Computed values

Within r2SCAN+U, HgNiO2 [R-3m] is found to have a net moment of 0.00 μB per formula unit.
Within r2SCAN+rVV10, Pd5Te8 [P-3m1] is found to have a net moment of 0.00 μB per formula unit.
Mn3Mo [Immm] was studied in PBEsol (remark: another spin order may be lower), where its net moment equals 3.23 μB per formula unit.
Within r2SCAN+rVV10, Ba2PbO3 [P2] is found to have a net moment of 0.00 μB per formula unit.
Li3Zr2TiRh3Sn2Ge [Imm2] was studied in r2SCAN+rVV10, where its net moment equals 0.00 μB per formula unit.
Co6Al5Ge [Cmmm] was studied in BEEF-vdW (remark: other calculations of this phase find no net moment), where its net moment equals 1.64 μB per formula unit.
VCd3 [Pm-3m] was studied in PBEsol+SOC (remark: not the ground state), where its net moment equals 2.71 μB per formula unit.
chalcopyrite CuGaS2 was studied in HSE06, where its net moment equals 0.00 μB per formula unit.
Within r2SCAN, Ca2RuSbO6 [P21/c] is found to have a net moment of 0.00 μB per formula unit.
Within r2SCAN, MnIrTe [F-43m] is found to have a net moment of 4.03 μB per formula unit.
Within r2SCAN+rVV10, LiMn(CO3)2 [P-1] is found to have a net moment of 0.00 μB per formula unit.
TlCuHfTe3 [Cmmm] was studied in r2SCAN+rVV10, where its net moment equals 0.00 μB per formula unit.
CuGe2BP4 [I-42m] was studied in HSE06+D3, where its net moment equals 0.00 μB per formula unit.
UIrAl [P-62m] was studied in PBEsol (remark: other calculations of this phase find no net moment), where its net moment equals 1.64 μB per formula unit.
Within r2SCAN, CoRh2Te4 [C2/m] is found to have a net moment of 0.00 μB per formula unit.
Within r2SCAN, Ti2Co7 [Fmmm] is found to have a net moment of 9.45 μB per formula unit.
CoCu2 [P-3m1] was studied in r2SCAN (remark: the magnetic order is undecided), where its net moment equals 1.79 μB per formula unit.
Within r2SCAN+U, YBi3O6 [I-42m] is found to have a net moment of 0.00 μB per formula unit.
Within PBEsol, MnFe6Ga6 [Immm] is found to have a net moment of 14.68 μB per formula unit.
Ga4Si9P10Te3 [P42/mmc] was studied in r2SCAN+rVV10, where its net moment equals 0.00 μB per formula unit.
Within PBE, Ni3Au2 [R-3m] (remark: another spin order may be lower) is found to have a net moment of 1.68 μB per formula unit.
Within LDA, CrFeAs2 [P-3m1] (remark: doubtful: the run may have ended in a false, metastable or unconverged electronic or spin state) is found to have a net moment of 0.00 μB per formula unit.
Within r2SCAN+U, Sr7Cu16MgO24 [C2] is found to have a net moment of 0.00 μB per formula unit.
Within r2SCAN, Co2Pt2Ni3 [R-3m] (remark: another spin order may be lower) is found to have a net moment of 6.75 μB per formula unit.